{"formula": "C8H13N3O5", "sg": "P21", "xc": "r2SCAN+rVV10", "elastic constant (C11) [GPa]": 15.4, "elastic constant (C12) [GPa]": 12.6, "elastic constant (C13) [GPa]": 3.4, "elastic constant (C22) [GPa]": 34.4, "elastic constant (C23) [GPa]": 8.9, "elastic constant (C33) [GPa]": 24.5}